PET-MAD-S 1.6 (machine-learned potential) predicts that La3ScGa2Te9 in P31m (remark: doubtful: it includes the strain energy of another functional's geometry) has a ΔH_mix relative to LaScTe3 (P3m1) and LaGaTe3 (P3m1) of 1.283 meV atom⁻¹.